Calculated properties

With DFT-PBE, we obtain for BaB5C (P4mm) a net moment m per formula unit of 0.00 μB.
With r2SCAN+rVV10, we obtain for Nb2TiBr6 (No. 1) a net moment m per formula unit of 0.00 μB.
Calculations on RuCaBa2O6 (No. 87) with DFT (r2SCAN) (remark: not the ground state) yield a net moment m per formula unit of 2.0 μB.
With DFT (r2SCAN), we obtain for La4SeBr5 (No. 12) a net moment m per formula unit of 0.00 μB.
With hybrid DFT (HSE06), we obtain for cubic GaKRb2F6 a net moment m per formula unit of 0.00 μB.
With DFT (r2SCAN), we obtain for AlGaCaO4 (No. 74) a net moment m per formula unit of 0.00 μB.
Calculations on Co8Nb3 (No. 12) with DFT (r2SCAN) (remark: another spin order may be lower) yield a net moment m per formula unit of 7.89 μB.
With DFT (r2SCAN), we obtain for BiRhDy (No. 189) (remark: 4f moments left out) a net moment m per formula unit of 0.00 μB.